According to Boltzmann equation in r2SCAN+U, dysprosium orthochromite [Pnma] (temperature: 300, grain: 50) has an average phonon linewidth-to-frequency ratio at 300 K from the Boltzmann transport equation with r2SCAN+U of 1.40 % and a relative contribution of phonon coherences to the lattice thermal conductivity at 300 K (BTE, r2SCAN+U) of 3.48 %.

At the Boltzmann equation in r2SCAN+U level, CdMn7In16O32 [P-43m] (temperature: 300, grain: 50) shows an average phonon linewidth-to-frequency ratio at 300 K from the Boltzmann transport equation with r2SCAN+U of 1.41 %.